Calculated properties

According to DFT (r2SCAN), orthorhombic HfFeSi2 (Pnma) has a plasma frequency of 2.01 eV, a rms Fermi velocity of 3.35 ×10⁵ m/s, a resistivity times mean free path of 42.0 ×10⁻¹⁶ Ω m², a lowest plasma frequency of 0.92 eV, a highest plasma frequency of 2.73 eV and a resistivity times mean free path along best axis of 24.5 ×10⁻¹⁶ Ω m². At the DFT (r2SCAN) level, monoclinic Ti4VZn (C2/m) shows a plasma frequency of 2.18 eV, a rms Fermi velocity of 2.03 ×10⁵ m/s, a resistivity times mean free path of 23.1 ×10⁻¹⁶ Ω m², a lowest plasma frequency of 1.51 eV, a highest plasma frequency of 2.52 eV and a resistivity times mean free path along best axis of 18.7 ×10⁻¹⁶ Ω m².